First-principles data

Within PET-OMat-S (machine-learned potential), Mg2Zn3CdSe2Te4 in C2 is found to have a unit-cell volume of 717.4 Å³ and a number of formula units Z of 2.

W7Mo in Im-3m was studied in r2SCAN, where its unit-cell volume equals 254.2 Å³ and its number of atoms in the cell equals 16.